DFT results

Formula & Space group & Case & Functional & Remark & Result \\
\hline
Ge$_{2}$SSe$_{2}$Te & P3m1, trigonal & - & r²SCAN & - & average DOS within approximately ±0.2 eV of the Fermi level 0.398 states/eV per atom \\
WTaSi$_{2}$ & Amm2, orthorhombic & - & GGA-PBEsol & - & average DOS within approximately ±0.2 eV of the Fermi level 0.562 states/eV per atom; average electron speed at the Fermi level 3.564 10⁵ m/s; shear modulus (VRH average) 93.29 GPa; E$_{VRH}$ 245.0 GPa; isotropically averaged Drude plasma energy 3.988 eV; mean ρ$_{0}$ × λ over crystal directions 13.64 10⁻¹⁶ Ω m² \\
Pd3Ni5 & P4/mmm & - & WC & - & average DOS within approximately ±0.2 eV of the Fermi level 1.592 states/eV per atom; spin polarization near the Fermi level -74.27 %; max. atomic spin moment m$_{s}$ 0.767 μB; magnetocrystalline anisotropy energy (positive for an easy axis) 0.006 meV per atom; uniaxial magnetocrystalline anisotropy constant K$_{u}$ (positive for easy axis) 0.076 MJ/m³; local orbital moment on the most magnetic species 0.067 μB \\
gold (Au) & Fm$\bar{3}$m, cubic & biaxially strained by +1.5% in the (111) plane & GGA-PBEsol & - & average DOS within approximately ±0.2 eV of the Fermi level 0.287 states/eV per atom; average electron speed at the Fermi level 13.36 10⁵ m/s; mean in-plane stress σ$_{∥}$ (positive = tensile) 2.147 GPa \\
NiPtFe$_{4}$ & Cmmm, orthorhombic & biaxially strained by +0.8% in the (001) plane & MVS & - & average DOS within approximately ±0.2 eV of the Fermi level 0.854 states/eV per atom; spin polarization near the Fermi level -68.46 %; max. atomic spin moment m$_{s}$ 2.947 μB \\
In$_{4}$BaGe$_{2}$Si & P4/mmm, tetragonal & - & SG4 & - & average DOS within approximately ±0.2 eV of the Fermi level 0.442 states/eV per atom \\
GaCuDy$_{2}$ & P4/mmm, tetragonal & -1.5% uniaxial strain parallel to [001] & HISS & not the ground state & average DOS within approximately ±0.2 eV of the Fermi level 0.460 states/eV per atom; spin polarization near the Fermi level 7.33 %; max. atomic spin moment m$_{s}$ 5.075 μB \\
Co4Ga3Sn & P4/mmm & +1.5% uniaxial strain along [100] & MS2 & - & average DOS within approximately ±0.2 eV of the Fermi level 0.549 states/eV per atom \\
Cs2AuCdI & P4/nmm & at 6 GPa & rMS-RPBEl & doubtful & average DOS within approximately ±0.2 eV of the Fermi level 0.232 states/eV per atom \\
YPd2Sn & Fm-3m & - & r2SCAN+SOC & - & average DOS within approximately ±0.2 eV of the Fermi level 0.477 states/eV per atom; average electron speed at the Fermi level 5.374 10⁵ m/s \\
AgCo$_{2}$Hf & P4/mmm, tetragonal & at the lattice parameters of HfCo$_{2}$Cu & LDA & - & average DOS within approximately ±0.2 eV of the Fermi level 0.903 states/eV per atom; average electron speed at the Fermi level 2.140 10⁵ m/s; spin polarization near the Fermi level -59.43 %; max. atomic spin moment m$_{s}$ 0.373 μB \\
SnSiTe3 & P-31m & - & HSE & - & average DOS within approximately ±0.2 eV of the Fermi level 0.321 states/eV per atom \\